DFT results

PBEsol, harmonic gives double perovskite strontium copper tungstate (Sr2CuWO6) a highest phonon frequency calculated with PBEsol of 818 1/cm, a most negative phonon frequency (PBEsol, 0 if no imaginary modes) of 0 1/cm, a lowest zone-centre optic phonon wavenumber calculated with PBEsol (negative when imaginary) of 80 1/cm and a harmonic lattice specific heat at 298 K computed with the PBEsol functional of 203 J/(mol K).